{"compound": "CrVO4-type GaPO₄", "space_group": "Cmcm, #63", "method": "MS1", "unit-cell volume [Å³]": 252.7, "number of atoms in the cell": 24}
{"compound": "InGa3As3Sb", "space_group": "R3m", "method": "MACE-MPA-0 (machine-learned potential)", "unit-cell volume (hexagonal axes) [Å³]": 641.6, "number of formula units Z": 3}
{"compound": "Hg₄MgS₄Se", "space_group": "R3m, #160", "method": "PET-OMAD-S (machine-learned potential)", "unit-cell volume (hexagonal axes, 30 atoms) [Å³]": 762.9}
{"compound": "Cd2SeTe", "space_group": "R3m", "method": "bond-order (force field)", "unit-cell volume (hexagonal axes) [Å³]": 367.9, "number of formula units Z": 3}
{"compound": "MgNa₆SeS₃", "space_group": "P6₃mc, #186", "method": "r2SCAN", "unit-cell volume (Z = 2) [Å³]": 500.3}
{"compound": "SrSn3", "space_group": "R-3m", "method": "r2SCAN", "unit-cell volume (hexagonal axes) [Å³]": 1426, "number of formula units Z": 12}
{"compound": "SnS₂", "space_group": "I4̄2d, #122", "method": "LDA", "unit-cell volume (12 atoms) [Å³]": 301.9, "volume per atom [Å³]": 25.15}
{"compound": "MgLiTeI", "space_group": "R3m, #160", "method": "LDA", "unit-cell volume (hexagonal axes, Z = 3) [Å³]": 380.2}